| compound | space group | system | functional | result |
|---|---|---|---|---|
| ZnMg23Sb4As4N8 | Amm2 | - | r²SCAN | compression modulus 90 GPa |
| AlMo2Ti | F-43m | - | r²SCAN | plasma energy 3.76 eV; Fermi velocity v_F (rms) 3.03 ×10⁵ m/s; figure of merit ρ_0λ 11.7 ×10⁻¹⁶ Ω m² |
| Al2Np(110) | Fd-3m | outermost layer a half layer of Al, subsurface NpAl | r²SCAN | work function φ 3.85 eV |
| AlSr3NaAs2Se2(10-1) | P2/m | - | r2SCAN+rVV10 | γ_surf 0.62 J m-2 |